Computed values

Calculations on As₇In₈P (space group F4̄3m) with r2SCAN+rVV10 yield a total magnetic moment of 0.00 μB/formula unit.

With DFT-r2SCAN, we obtain for Mg5TeSe3S (space group P3m1) a total magnetic moment of 0.00 μB/formula unit.